Computed values

r²SCAN predicts that Ga2MnY (space group Cmcm, No. 63) has a unit cell volume of 300.0 Å³ and a number of atoms in the cell of 16.

r²SCANh predicts that Cu2CaO2 (space group I4_1/amd, No. 141) has a unit cell volume (Z = 4) of 260.6 Å³ and a volume per atom of 13.03 Å³.

r²SCAN predicts that In2Lu6S7O5 (space group P1, No. 1) has a unit cell volume of 387.9 Å³, a number of atoms in the cell of 20 and a volume per atom of 19.39 Å³.

PBEsol predicts that SiWO5 (space group I4mm, No. 107) has a unit cell volume (Z = 2) of 207.4 Å³.

PET-MAD-S 1.6 (machine-learned potential) predicts that Ga2Li (space group Fm-3m, No. 225) has a unit cell volume of 202.5 Å³ and a number of atoms in the cell of 12.

PET-MAD-S 1.6+D3(BJ) (machine-learned potential) predicts that TaP (space group I4_1md, No. 109) has a unit cell volume (8 atoms) of 123.4 Å³.

PBE+D4 predicts that beta-GaS (space group P6_3/mmc, No. 194) has a unit cell volume (8 atoms) of 170.0 Å³.

MACE-MPA-0 (machine-learned potential) predicts that AgInSnTe4 (space group I-4) has a unit cell volume of 503.5 Å³, a number of formula units Z of 2 and a volume per atom of 35.96 Å³.

r²SCAN gives RuHf3Sr4O12 (space group P4/mmm, No. 123) a unit cell volume of 269.4 Å³ and a number of formula units Z of 1.

PBE predicts that Bi9V4Hf (space group P4/n, No. 85) has a unit cell volume (Z = 2) of 703.4 Å³ and a volume per atom of 25.12 Å³.

r²SCAN gives antiperovskite Co3FeN a unit cell volume of 51.35 Å³, a number of formula units Z of 1 and a volume per atom of 10.27 Å³.

PBEsol predicts that HfSb (space group Pm-3m, No. 221) has a unit cell volume of 42.99 Å³ and a number of atoms in the cell of 2.

r²SCAN predicts that Ca4MgGa3 (space group P4/mmm) has a unit cell volume (Z = 1) of 204.2 Å³.

WC gives Al2CuRh (space group P4/mmm, No. 123) a unit cell volume of 52.86 Å³ and a number of formula units Z of 1.

BEEF-vdW gives Ti7Te (space group Fm-3m) a unit cell volume (Z = 4) of 558.7 Å³.

rev-vdW-DF2 predicts that ZrGeTe (space group P4/nmm, No. 129) has a unit cell volume (6 atoms) of 130.2 Å³ and a volume per atom of 21.70 Å³.

vdW-DF3-opt2 predicts that Li2O (space group Fm-3m, No. 225) has a unit cell volume of 96.60 Å³ and a number of atoms in the cell of 12.

r²SCAN gives Ga2Ce6ON (space group Fm-3m, No. 225) (remark: doubtful) a unit cell volume of 935.5 Å³, a number of atoms in the cell of 40 and a volume per atom of 23.39 Å³.

WC gives half-Heusler NiLuSb a unit cell volume (Z = 4) of 236.2 Å³.

PET-OMAD-S (machine-learned potential) gives Cd2BeSe3 (space group P3m1) a unit cell volume of 145.3 Å³ and a number of formula units Z of 1.

r²SCAN+D3(BJ)-ATM predicts that TiZrGe2O8 (space group C222, No. 21) has a unit cell volume of 278.8 Å³ and a number of atoms in the cell of 24.

r²SCAN+rVV10 predicts that SrI2Br4 (space group I4/mcm) has a unit cell volume (28 atoms) of 1014 Å³ and a volume per atom of 36.20 Å³.

r²SCAN predicts that orthorhombic ZnGeN2 has a unit cell volume of 181.6 Å³ and a number of atoms in the cell of 16.

r²SCAN predicts that CuZr2O5 (space group P212121) has a unit cell volume (Z = 4) of 393.9 Å³.

PBE predicts that Mo2CAl (space group P-6m2, No. 187) has a unit cell volume of 52.72 Å³ and a number of atoms in the cell of 4.

r²SCAN+rVV10 gives InAu4CsS4 (space group P-42_1c, No. 114) a unit cell volume of 563.8 Å³ and a number of formula units Z of 2.

PBEsol predicts that BaLaCoS4 (space group I4mm) has a unit cell volume of 302.7 Å³ and a number of atoms in the cell of 14.

PBEsol gives MoP (space group P-6m2, No. 187) a unit cell volume (2 atoms) of 28.29 Å³.

HSEsol gives Ag3CsTe2 (space group P-3m1, No. 164) a unit cell volume (6 atoms) of 228.4 Å³.

r²SCAN gives hexagonal V2N a unit cell volume of 92.97 Å³ and a number of atoms in the cell of 9.

r²SCAN+D3(BJ) gives MgThI4Br2 (space group C2/m) a unit cell volume of 649.6 Å³ and a number of formula units Z of 2.

rVV10 gives MoTi2Te6 (space group C2/m, No. 12) a unit cell volume of 498.2 Å³ and a number of atoms in the cell of 18.